Computed values

Formula; Space group; Functional; Volume per atom [Å^3/atom]
RbNa2PtAu; I4mm; r²SCAN; 28